DFT results

* tetragonal AgAlSe2 [P-4m2, No. 115]: r2SCAN with spin–orbit coupling intrinsic electrical conductivity divided by the relaxation time at 900 K 0.0026 ×10¹⁸ per Ω m s
* tetragonal Ti2FeAl2 [I41/amd, No. 141]: DFT-r2SCAN EFG Vzz (Al) 2.16 ×10²¹ V/m², aluminum electric field gradient (EFG) asymmetry parameter 0.70, Al NQCC (absolute value) 7.66 MHz, maximum aluminum nuclear quadrupole resonance (NQR) frequency 2.13 MHz
* trigonal Pt2Co3Si4 [P3m1, No. 156]: HISS average volume per atom 13.3 Å³ per atom
* tetragonal Ce2Hf2O5S2 [I4/mmm, No. 139]: DFT-r2SCAN electron density-of-states effective mass 0.90 m_0, NC (300 K) 2.1e+19 cm^-3, energy separation to the next conduction band of the same spin 0.20 eV, ΔE from CBM to opposite-spin CBM 0.17 eV, effective mass of a hole (m*h) 4.4 m_0, hole DOS effective mass 2.9 m_0
* triclinic K4InO3 [P-1, No. 2]: r2SCAN shifted to the HSE06 gap long-wavelength refractive index 1.83, ion-clamped dielectric constant 3.34, refractive index at a wavelength of 589 nm 1.94, Δn (long-wavelength limit) 0.102, double refraction for 589 nm light 0.187, direct absorption onset at α = 1 μm⁻¹ 2.73 eV
* a-C58H37Si5 (2.459 g/cm3): r2SCAN+rVV10 (remark: a learned potential made the glass) elastic modulus (E) 291.658 GPa, mean number of nearest neighbours 3.732, average nearest-neighbor bond length 1.578 Å, formation energy 0.283 eV per atom, pressure (−Tr(σ)/3) 19.450 GPa
* tetragonal Sr2MnPd3Ge4 [P-4m2, No. 115]: DFT-r2SCAN density of states at the Fermi level 0.41 per eV per atom
* tetragonal Y2NiPt3Si4 [P-4m2, No. 115], neutral Pt-site vacancy (V_Pt), 1b position, fractional coordinates (0.5, 0.5, 0), platinum-rich conditions: DFT-r2SCAN ΔEf without atomic relaxation 2.89 eV, change in net magnetic moment 0.0 μB
* hexagonal MoS2 [P63/mmc, No. 194], Nb substituting for Mo (Nb_Mo): r2SCAN+rVV10 with HSE06 band edges (remark: further charges may be stable; The perfect crystal gains by a distortion that a defect or a carrier set off in another calculation, so it is probably unstable at 0 K, and these numbers are for the undistorted form) unpaired electron count at charge 0 1, unpaired electron count at charge -1 0.00
* monoclinic Y2Ti3Ge4 [P21/c, No. 14]: DFT-r2SCAN saturation magnetization 0.16 T, spin polarization of the density of states at the Fermi level 6 %
* orthorhombic Sc3Ir [Cmcm, No. 63]: DFT-r2SCAN average partial charge on iridium by Bader partitioning -3.20 e
* monoclinic Na3CeU2N6 [C2/m, No. 12]: DFT-r2SCAN effective mass of electrons at an angle of 14° to [10−1] 8.3 m_0, effective mass of electrons at an angle of 27° to [101] 15 m_0, electron effective mass along b 18 m_0
* orthorhombic Sr2AlSi3 [Imm2, No. 44]: DFT-r2SCAN plasma energy ħω_p 3.92 eV, RMS Fermi velocity 6.25 ×10⁵ m/s, ρ0 × λ 20.8 ×10⁻¹⁶ Ω m², minimum unscreened plasma frequency 3.13 eV, largest principal value of ωp 4.95 eV, ρλ product along the best axis 13.2 ×10⁻¹⁶ Ω m²
* La2CuIrO6 [P21/c]: DFT-r2SCAN saturation magnetization 0.19 T, spin polarization of the density of states at the Fermi level -100 %
* triclinic BaAg2SiSe3S [P1, No. 1]: r2SCAN+rVV10 mean Ag on-site force constant 50 N/m, mean Ba on-site force constant 60 N/m, mean Si on-site force constant 256 N/m, mean Se on-site force constant 122 N/m, mean S on-site force constant 130 N/m
* monoclinic CaCrP2O7 [Cc, No. 9]: HSE06, on the structure from r2SCAN+U, of the electrons alone, at long wavelengths n_HSE06 1.665, birefringence Δn calculated with HSE06 0.021
* a-C65B18N17 (2.546 g/cm3): r2SCAN+rVV10 (remark: a learned potential made the glass; this method failed its lab check; its conductivities tend to be low) Allen-Feldman thermal conductivity at 100 K 0.464 W m-1 K-1, Allen-Feldman thermal conductivity at 150 K 0.847 W m-1 K-1, Allen-Feldman thermal conductivity at 200 K 1.23 W m-1 K-1, Allen-Feldman thermal conductivity at 250 K 1.59 W m-1 K-1, Allen-Feldman thermal conductivity at 400 K 2.36 W m-1 K-1, Allen-Feldman thermal conductivity at 500 K 2.67 W m-1 K-1
* monoclinic Ta10NiPt [C2/m, No. 12]: DFT-PBEsol E_f -0.13 eV per atom
* hexagonal InTaSe2 [P-6m2, No. 187], (0001) facet, Se termination above Ta: DFT-r2SCAN workfunction 5.50 eV
* monoclinic Ag3P11 [Cm, No. 8], (001) plane strained biaxially by -4.5%: PBE0 computed band gap 1.99 eV
* tetragonal Ni2RuAl3 [P4/mmm, No. 123]: DFT-r2SCAN L* 76, CIELAB a* (+ red, − green) 1, CIE b* 4, C* value in CIELAB color space 4
* hexagonal Sr3AuAl3Si2 [P-62m, No. 189]: DFT-r2SCAN density of states at the Fermi level 0.15 per eV per atom
* scandium oxybromide/gallium(II) sulfide van der Waals heterostructure: HSE06 with r2SCAN's spin-orbit shift computed bandgap of GaS 3.30 eV, computed bandgap of ScOBr 4.83 eV
* cubic AlTi3N4 [Pm-3m, No. 221]: DFT-r2SCAN reflectance (λ = 450 nm) 14 %, reflectance (λ = 550 nm) 43 %, reflectance (λ = 633 nm) 76 %, reflectance (λ = 650 nm) 80 %
* tetragonal Na5Co2S4Br [I4mm, No. 107]: r2SCAN shifted to the HSE06 gap long-wavelength refractive index 1.92, ion-clamped dielectric constant 3.68, refractive index at a wavelength of 589 nm 1.98, Δn (long-wavelength limit) 0.151, double refraction for 589 nm light 0.187, Vd 18
* Ag2HgI4 [I-4]: r2SCAN+rVV10 Ag RMS displacement per axis at 0 K 0.061 Å, Hg RMS displacement per axis at 0 K 0.050 Å, I RMS displacement per axis at 0 K 0.050 Å
* tetragonal ScRuCo2C [P4/mmm, No. 123]: optB88-vdW average volume per atom 11.9 Å³ per atom
* tetragonal V5Mn3 [P4/mmm, No. 123]: DFT-r2SCAN density of states at the Fermi level 0.51 per eV per atom
* MnPt15In4 [P4/mmm]: DFT-r2SCAN plasma energy ħω_p 3.82 eV, RMS Fermi velocity 3.20 ×10⁵ m/s, ρ0 × λ 12.0 ×10⁻¹⁶ Ω m², minimum unscreened plasma frequency 2.99 eV, largest principal value of ωp 4.17 eV, ρλ product along the best axis 10.2 ×10⁻¹⁶ Ω m²
* Pb3HgI6Br2 [C2/m]: r2SCAN+rVV10 EFG Vzz (Br) -17.5 ×10²¹ V/m², bromine electric field gradient (EFG) asymmetry parameter 0.71, Br NQCC (absolute value) 130 MHz, maximum bromine nuclear quadrupole resonance (NQR) frequency 70.5 MHz
* orthorhombic Pd5Ga2 [Pnma, No. 62]: DFT-r2SCAN (remark: metallic, and in good metals electrons carry most of the heat) B/G ratio 2.93, speed of sound (longitudinal) 4.76 km/s, transverse sound velocity 2.30 km/s, average speed of sound 2.59 km/s, Debye temperature TD 315 K, lower limit of lattice thermal conductivity 0.87 W m-1 K-1
* tetragonal ordered In0.75Al0.25Sb [I-42m, No. 121], (101) facet, a half-occupied layer of In termination above Sb, from the bulk band edges: r2SCAN+rVV10 surface ionisation energy 4.67 eV